Na2MgPb (P63/mmc) was studied in r2SCAN meta-GGA, where its interband ε2 (3 eV) equals 14 and its interband ε2 (5 eV) equals 3.1.

Cs2CaI4 (I4/mmm) (+1.6% biaxial strain parallel to (001), zero out-of-plane strain) was studied in r2SCAN meta-GGA, where its lowest optical phonon at the zone centre (negative if imaginary) equals 16.11 cm⁻¹, its mean electronic relative permittivity equals 2.874, its long-wavelength refractive index (mean over directions) equals 1.695 and its birefringence (extraordinary less ordinary index) equals -0.008.

Within r2SCAN+rVV10, a self-localized electron in CaAg2SiSe4 (I222) (remark: no self-trapped carrier was found) is found to have a trapping energy of 0.00 eV.

HfNiPdZn (I-4m2) was studied in r2SCAN meta-GGA, where its mean interband ε2 from 800 to 2500 nm equals 35.

The (110) surface of Mg4Sn3 (Immm) (7.9 Å film) was studied in vdW-DF2 (remark: doubtful), where its density of states within about 0.2 eV of the Fermi level equals 0.540 states/eV per atom.

Within LAK, a Pb substitutional on In (site 1 of 5) in In5GaP4Sb2 (Pm) (site fraction 1/10) (remark: doubtful: it includes the strain energy of another functional's geometry) is found to have a substitution energy of 1.6 eV.

A N substitutional on O in Sr3Ta6Si4O26 (P-62m) (on the 3g position, fractional coordinates 0.71, 0, 0.5) was studied in r2SCAN with HSE06 band edges (remark: further charges may be stable), where its unpaired electrons (charge +3) equals 0.00, its unpaired electrons (charge +2) equals 1, its unpaired electrons (charge +1) equals 2 and its unpaired electrons (charge -1) equals 0.00.

Within r2SCAN+D4, C2H6Se2 (Fdd2) is found to have a bulk modulus of 8 GPa.

Within r2SCAN+U+rVV10, CoOs2F12 (P-1) is found to have a mean Bader charge (Co) of 1.60 e, a mean Bader charge (Os) of 2.75 e and a mean Bader charge (F) of -0.59 e.

Ba3VSe5 (I4/mcm) was studied in GGA-PBEsol, where its volume equals 29 Å³ per atom.

NbVO4 (C2) was studied in r2SCAN+U (remark: may be too low, without LO-TO splitting), where its highest phonon frequency equals 881 cm-1.

Within r2SCAN+U, LiVMoO4Cl (P21/m) is found to have a mean Bader basin volume (Li) of 3.3 Å³, a mean Bader basin volume (V) of 10.0 Å³, a mean Bader basin volume (Mo) of 11.1 Å³, a mean Bader basin volume (O) of 16.6 Å³ and a mean Bader basin volume (Cl) of 29.4 Å³.

CsAuSnSe3 (C2/m) was studied in r2SCAN+rVV10, where its hole mass (along b) equals 0.34 m_e, its hole mass (at 9° from the normal to the bc plane) equals 3.6 m_e and its hole mass (at 9° from c) equals 9.5 m_e.

Within MACE-MPA-0 (machine-learned potential), NbW8 (I4/mmm) is found to have a bulk modulus of 351 GPa.

Within HSE06 hybrid DFT, KCoAsO4 (R-3) is found to have a sizes of the largest moments within atomic spheres (Co) of 2.63 μB.

Within GGA-PBEsol, La2CP3 (Imm2) (on the lattice of La2B3C) is found to have a lowest optical phonon at the zone centre (negative if imaginary) of -301.6 cm⁻¹.